DFT results

- Sr3Ti2GeB6O18 (space group No. 2): DFT-r2SCAN shear modulus of elasticity 57 GPa, Young modulus 148 GPa
- BiAc2Tl3S6 (space group No. 12): r2SCAN+rVV10 shifted to the HSE06 gap static refractive index n(0) 2.77, electronic contribution to the dielectric constant 7.65, refractive index at 589 nm 3.10, zero-frequency electronic birefringence Δn(0) 0.013, double refraction for 589 nm light 0.050, photon energy at which the direct absorption coefficient reaches 1 μm⁻¹ 2.62 eV
- double perovskite barium indium tantalate, nitrogen substituting for oxygen (N_O): r2SCAN with HSE06 band edges acceptor level (0/-) above Ev 1.95 eV, acceptor level (0/-) below Ec 3.93 eV
- CuBe2AlO4 (space group P-3m1), temperature: 300: r2SCAN+U phonon thermal conductivity in the c direction at 300 K from the BTE with r2SCAN+U force constants 51.14 W/m·K
- Cs2SnCl2At2 (space group I4/mmm), (100) surface, 5.6 Å film: DFT-HSE06 surface ionisation energy 5.46 eV
- Ta2MnMg3N6 (space group No. 12): DFT-r2SCAN principal component of the electric field gradient at the manganese site 2.72 ×10²¹ V/m², η of the EFG at Mn 0.83, magnitude of the Mn quadrupole coupling constant 21.7 MHz, Mn NQR frequency ν_NQR (highest line) 5.91 MHz, principal component of the electric field gradient at the tantalum site 4.60 ×10²¹ V/m², η of the EFG at Ta 0.57
- Ca2Ru3RhSi4 (space group P-4m2): DFT-r2SCAN (remark: metallic, and in good metals electrons carry most of the heat) B/G 1.66, vl 6.23 km s⁻¹, transverse sound velocity 3.60 km s⁻¹, average speed of sound 4.00 km s⁻¹, Debye temp. 465 K, glass limit of κ_lat 1.1 W/m·K
- CuSF (space group C2/m): rVV10 average volume per atom 15.5 Å3/atom